PBEsol run on CoPd9Tl2As2 in Cmm2 (remark: the magnetic order is undecided) finished: net moment = 0.03 μB/atom
HSE06 run on chalcopyrite CuAlS2 in I-42d, Cu on Al's site finished: transition level above valence band (0/-1) = 0.58 eV, transition level below conduction band (0/-1) = 2.57 eV, transition level above valence band (-1/-2) = 1.48 eV, transition level below conduction band (-1/-2) = 1.68 eV
r²SCAN run on MgSi23 in Pm-3n finished: bulk modulus = 81 GPa
r²SCAN run on CrO(SeO4) in P-1, at 300 K finished: frequency below which heat is carried (50%) = 70 cm-1, frequency below which heat is carried (90%) = 305 cm-1
r²SCAN run on HfZrO4 in P4/nbm finished: hole mass (in the ab plane) = 2.2 m_e, hole mass (along c) = 2.0 m_e
SevenNet-0 (machine-learned potential) run on YPdAs in P63mc, (11-20) surface, 6.4 Å film finished: surface energy = 1.04 J/m2
r2SCAN+rVV10 run on C7NBrF4 in Pna21 finished: hole mass (along c) = 4.0 m_e, hole mass (along b) = 4.1 m_e, hole mass (along a) = 12 m_e
a learned potential, quasi-harmonic to first order, on a structure that the potential relaxed and DFT didn't run on Cu6Mn13Ga5Te24 in C222 finished: thermal expansion along c at 300 K by a learned potential = 1.0 10⁻⁶/K
HSE06 run on NaOsO4 in I41/a finished: sizes of the largest moments within atomic spheres (Os) = 0.31 μB
r2SCAN with spin–orbit coupling run on SrAl2O4 in Ama2, conduction-band electrons finished: Seebeck coefficient at 300 K (doping 1e+18 per cm³) = -393 μV/K, Seebeck coefficient at 300 K (doping 1e+19 per cm³) = -203 μV/K, Seebeck coefficient at 300 K (doping 1e+20 per cm³) = -64 μV/K
r²SCAN run on AlCr5Se8 in F-43m, at 300 K finished: frequency below which heat is carried in 100 nm grains (50%) = 59 cm-1, frequency below which heat is carried in 100 nm grains (90%) = 127 cm-1
HSE06 run on HfTi2Zn in P4/mmm finished: computed band gap = 0.00 eV